First-principles data

Formula  Symmetry  Case  Method  Electronic heat capacity coefficient γ [mJ/(mol K²)]  experiment
VRuIrGa  F-43m  (110) surface, 6.4 Å film  PBEsol+DMFT  4.252  -
Ni3Cu5  Cmmm, orthorhombic  -  PBEsol+DMFT  22.464  -
Fe2Ru9Cu  P4/mmm  -  PBEsol+DMFT  53.56  -
Au6Pd2Sn3Sb  Pmm2  -  PBEsol+DMFT  11.82  -
ScCo2Hf  Fm-3m, cubic  -  PBEsol+DMFT  14.408  -
V4SiSe8(001) surface  F-43m, cubic  slab thickness = 14.9 Å  PBEsol+DMFT  87.37  -
hcp Ni  P63/mmc  +2.25% shear strain between [0001] and [1-100]  PBEsol+DMFT  28.07  unstrained Ni (Fm-3m): Sommerfeld coefficient = 7.28 mJ/(mol K²) (low temperature)
vanadium ditelluride (VTe2)  P6_3mc, hexagonal  pressurized to 2 GPa  PBEsol+DMFT  13.647  -
FeIr8  I4/mmm, tetragonal  -  PBEsol+DMFT  27.729  -
MoSe2  Pnnm  -  PBEsol+DMFT  3.801  -
TiAuZnGa  Pmmm  -  PBEsol+DMFT  5.844  -
TiNb3Co7Ag  R3m, rhombohedral  -  PBEsol+DMFT  47.30  -
B19 TiAu martensite  -  ε_[010] = +1.5%, uniaxial  PBEsol+DMFT  15.714  -
TiTaAl  P6_3/mmc, hexagonal  -  PBEsol+DMFT  3.201  -
Zr2HfTi3O2  Imm2, orthorhombic  -  PBEsol+DMFT  12.688  -
NbV5  Cmmm, orthorhombic  -  PBEsol+DMFT  30.816  -
Sr2Ru4Si3Ge  Amm2  at 2.5 GPa  PBEsol+DMFT  8.88  -
V2CuS4  Imm2, orthorhombic  -  PBEsol+DMFT  18.543  -
HgRu2P  Cmcm, orthorhombic  -  PBEsol+DMFT  11.596  -
Co4Al3Sn  P4/mmm, tetragonal  in the Co4Al3Ge lattice  PBEsol+DMFT  20.896  -
LaPd4Zn  Cmmm, orthorhombic  -  PBEsol+DMFT  4.686  -
ordered Ti0.25Zr0.75  Pmm2, orthorhombic  -  PBEsol+DMFT  2.531  -
ScIrCoGe  F-43m, cubic  -  PBEsol+DMFT  33.916  -
Zr3NbGa2C2  P3m1  -  PBEsol+DMFT  7.128  -
Pt5Ni2  I4/mmm, tetragonal  ε_[110] = +0.5%, uniaxial  PBEsol+DMFT  40.726  -
LaScRu2O6  R3, rhombohedral  -  PBEsol+DMFT  74.83  -
V3Al  P6_3/mmc, hexagonal  -  PBEsol+DMFT  18.380  -
ZrVNi2Si4  P4mm  -  PBEsol+DMFT  21.384  -
TaRu2Si  P4/mmm  -  PBEsol+DMFT  6.416  -
Mn2Fe3Al4  P-3m1, trigonal  pressurized to 8 GPa  PBEsol+DMFT  78.471  -
D019 Ti3In(10-10) surface  P6_3/mmc, hexagonal  slab thickness = 5.1 Å  PBEsol+DMFT  10.592  -
WVSiGe3  Amm2, orthorhombic  -  PBEsol+DMFT  6.000  -